{"formula": "B1 C1 Mn1", "sg": "P-6m2", "xc": "DFT (PBE)", "volume of the unit cell [Å³]": 24.59, "number of formula units Z": 1}
{"formula": "In2BAs3", "sg": "I-4m2", "xc": "PET-MAD-S 1.6 (machine-learned potential)", "cell volume (12 atoms) [Å³]": 273.9}
{"formula": "Cu2 Li1 Rb1 S3", "sg": "Ama2", "xc": "DFT (r2SCAN)", "cell volume [Å³]": 559.7, "number of formula units Z": 4, "volume per atom [Å³]": 19.99}
{"formula": "Co4 Ni1 Ru2", "sg": "R3m", "xc": "DFT (PBEsol)", "cell volume (hexagonal axes, Z = 3) [Å³]": 239.0, "volume per atom [Å³]": 11.38}
{"formula": "Hg1 Pb2 Se1 Te2", "sg": "I4/mmm", "xc": "DFT (r2SCAN)", "cell volume V (12 atoms) [Å³]": 386.7}
{"formula": "Au2Al", "sg": "P63/mmc", "xc": "DFT (PBEsol)", "unit-cell volume [Å³]": 97.72, "number of atoms in the cell": 6}
{"formula": "ordered Sn0.25Si0.75", "sg": "R-3m", "xc": "DFT (PBEsol)", "cell volume (hexagonal axes) [Å³]": 559.8, "number of atoms in the cell": 24}
{"formula": "hexagonal diamond Si", "xc": "DFT (PBEsol)", "cell volume (4 atoms) [Å³]": 80.22, "volume per atom [Å³]": 20.06}